Calculated properties

According to r2SCAN, Sc3Ru2PdGa3 (P-62m) has an occupation n_3d per Sc atom of 1.8, an occupied Sc 3d band center relative to the Fermi level of -2.11 eV, an occupation n_4d per Ru atom of 7.5, an occupied Ru 4d band center relative to the Fermi level of -2.09 eV, an occupation n_4d per Pd atom of 9.2 and an occupied Pd 4d band center relative to the Fermi level of -3.78 eV.
At the r2SCAN level, La3Pd4Sb4 (Immm) shows a plasma frequency ω_p of 2.37 eV, an rms electron group velocity at E_F of 3.74 ×10⁵ m/s, a resistivity–mean free path product (ρλ) of 35.3 ×10⁻¹⁶ Ω m², a minimum unscreened plasma frequency of 1.40 eV, a maximum Drude plasma frequency of 2.77 eV and a resistivity × MFP along the best axis of 25.4 ×10⁻¹⁶ Ω m².
According to r²SCAN+U, Ba2CoNbO6 (I4/mmm) (evaluated at temperature T = 300 K) has an a-axis lattice thermal conductivity of a single 100 nm grain of 3.3 W/m-K, a κ_L along b in a single 100 nm grain of 3.3 W/m-K and a lattice thermal conductivity along the c axis within a single 100 nm grain of 5.5 W/m-K.
At the r2SCAN level, Se as a dilute alloying solute in BaNi2Si (Pmmn) (remark: it replaces Si; with a chemical potential of -1.82 eV for the replaced atom) shows a solution energy referenced to the solute's elemental chemical potential of -1.72 eV.
According to PET-OMAD-S (machine-learned potential), WC-type RuB (biaxial ε_∥ = -2%, (10-10) plane) has a lowest zone-center optical phonon frequency (negative if imaginary) of 544.0 cm-1.
According to r2SCAN, Ca3Pd6In2 (Im-3m) has a zz component of the Ca electric-field-gradient tensor in its principal axis system of 2.26 ×10²¹ V/m², an EFG asymmetry parameter η at the Ca site of 0.00, an absolute value of the nuclear quadrupole coupling constant of calcium of 2.23 MHz, a highest ν_NQR(Ca) of 0.477 MHz, a zz component of the Pd electric-field-gradient tensor in its principal axis system of -8.95 ×10²¹ V/m² and an EFG asymmetry parameter η at the Pd site of 0.93.
At the r²SCAN + spin-orbit coupling level, Rh2VSi (Cmcm) shows a μ_orb of Rh (spins ∥ c) of 0.003 Bohr magnetons, a μ_orb of V (spins ∥ c) of -0.009 Bohr magnetons, an orbital magnetic moment of rhodium with spins along the b axis of 0.002 Bohr magnetons and an orbital magnetic moment of vanadium with spins along the b axis of -0.003 Bohr magnetons.
According to r2SCAN, MnCoGe (P4/nmm) has an average imaginary part of the interband relative permittivity (800–2500 nm) of 29.
At the r2SCAN level, Ti2AgGa3 (Imm2) shows a DOS at the Fermi level of 0.33 per eV per atom.
At the HSE06 + spin-orbit coupling level, holes in In3AsSe3 (Pmn2_1) shows a S (900 K, doping 1e+18 cm⁻³) of 621 uV/K, a S (900 K, doping 1e+19 cm⁻³) of 467 uV/K, a S (900 K, doping 1e+20 cm⁻³) of 271 uV/K and a S (900 K, doping 1e+21 cm⁻³) of 98 uV/K.
According to r²SCAN+rVV10 shifted to the HSE06 gap, O (Fmmm) has a direct optical absorption onset E_onset at 1 μm⁻¹ of 4.42 eV, a calculated absorption threshold measured from the band-gap energy of 0.03 eV, a direct optical absorption onset E_onset at 10 μm⁻¹ of 4.76 eV, an optical absorption coefficient for vertical transitions at a wavelength of 589 nm of 0.00 per μm and an ideal PCE at 0.5 μm absorber thickness (direct transitions only) of 0.0 %.
According to r2SCAN, ScAuGa (Pnma) has a zz component of the Sc electric-field-gradient tensor in its principal axis system of -0.55 ×10²¹ V/m², an EFG asymmetry parameter η at the Sc site of 0.39, an absolute value of the nuclear quadrupole coupling constant of scandium of 2.94 MHz, a highest ν_NQR(Sc) of 0.620 MHz, a zz component of the Ga electric-field-gradient tensor in its principal axis system of 8.24 ×10²¹ V/m² and an EFG asymmetry parameter η at the Ga site of 0.06.
According to r²SCAN+U+rVV10, SrMn2F6 (Pnma) has a G-modulus of 27 GPa and a Young's modulus of elasticity of 72 GPa.
At the r2SCAN level, Sr2Cu6P5 (I4/mmm) shows a superconducting gap Δ of 0.022 meV, a superconducting London penetration depth of 76 nm, a coherence length ξ of 3800 nm, an electronic heat capacity coefficient renormalised by electron-phonon coupling of 7.9 mJ/(K² mol of formula units), a density of states at the Fermi level for both spins of 0.19 per eV per atom and a ħω_p of 3.1 eV.
According to r²SCAN+rVV10, C6H4BrClO (P2_1/c) has an absolute value of the nuclear quadrupole coupling constant of bromine of 579 MHz, a highest ν_NQR(Br) of 290 MHz, a zz component of the Cl electric-field-gradient tensor in its principal axis system of 36.4 ×10²¹ V/m², an EFG asymmetry parameter η at the Cl site of 0.12, an absolute value of the nuclear quadrupole coupling constant of chlorine of 71.9 MHz and a highest ν_NQR(Cl) of 36.0 MHz.
At the r2SCAN level, Ni15PdGe4 (P4/mmm) shows a DOS at the Fermi level of 0.76 per eV per atom.
At the PBEsol + spin-orbit coupling level, HfZr2N3 (P-3m1) shows a ħω_p of 8.3 eV, a Fermi-surface rms of the electron group velocity of 0.98 ×10⁶ m/s, a density of states at the Fermi level for both spins of 0.32 per eV per atom, an electron–phonon mass-enhancement parameter λ of 0.67, a transport electron-phonon coupling constant of 0.85 and an energy below which phonons contribute 50% of the transport coupling constant λ_tr of 25 meV.
At the r2SCAN level, Zr3Sb (I-4) shows a stiffness matrix element C16 of 0.9 GPa.
Experimentally, KSr4(BO3)3 (Ama2) has a density of 4.143 g/cm³ (powder, X-ray density, X-ray diffraction). According to r2SCAN, KSr4(BO3)3 (Ama2) has a G-modulus of 44.1 GPa, a Young's modulus of elasticity of 113 GPa, a Poisson coefficient of 0.28, a density of 4.13 g cm⁻³, a bulk modulus under hydrostatic loading of 83.7 GPa and a universal elastic anisotropy (A_U) of 0.15.
According to r2SCAN, ScHf (P-6m2) has a Sc-3d N(E_F) per eV per Sc atom of 0.89 and a Hf-5d N(E_F) per eV per Hf atom of 1.03.
According to r2SCAN, Zr4O (R-3) has a DOS at the Fermi level of 0.34 per eV per atom.
At the r²SCAN+D3(BJ)-ATM level, ordered MgS0.8Te0.2 (I-4m2) (biaxial ε_∥ = -2%, (001) plane) shows a lowest zone-center optical phonon frequency (negative if imaginary) of 49.66 cm-1, a mean electronic dielectric constant ε_∞ of 4.092, a static refractive index n(0) averaged over directions of 2.023 and a n_e − n_o of 0.000.
At the r²SCAN+rVV10 level, SrAuSb (I4_1md) shows a calculated electronic band gap of 0.0 eV.
According to QSGW, NaBaHgBi (F-43m) (+1.5% biaxial strain in the (111) plane) has a calculated E_g (direct) of 1.274 eV.
According to r2SCAN, Co2AuSn4 (R-3m) has an average Bader charge of Co of -0.43 e, an average Bader charge of Au of -0.78 e and an average Bader charge of Sn of 0.41 e.
According to HISS, Pd3Cu2 (C2/m) (remark: doubtful: the k-mesh, or the interpolation on it, may be too coarse) has a density of states N(E) averaged over approximately E_F ± 0.4 eV of 0.497 states/eV per atom.
According to r2SCAN, Ti2AgAu (P4mm) has a 400–700 nm absorption cross section per volume of a sphere in water in the small-particle limit of 14 μm²/μm³ and a 700–1350 nm absorption cross section per volume of a sphere in water in the small-particle limit of 3.7 μm²/μm³.
According to SOGGA, NaBeP (P6_3/mmc) has a volume of 17 Å^3/atom.
According to r2SCAN, a (11-22) slab of LiPd2Be13B2 (P-6m2) has a surface energy of 1.8 J m-2.
According to r2SCAN, Y3Au4Ga4 (Immm) has a DOS at the Fermi level of 0.39 per eV per atom.
At the r²SCAN+rVV10 level, a film of Nb(100) on Y3Al5O12(100), fit 3 shows a shortest interfacial contact distance of 1.91 Å and an interface dipole barrier of 1.05 eV.
At the r2SCAN level, the (001) surface of YPa3N4 (P4/nmm) shows a work function of 2.2 eV.